compound & space group & theory & density of states within about 0.4 eV of the Fermi level [states/eV per atom] \\
\hline
Ta7Rh6 & R-3m & vdW-DF & 0.854 \\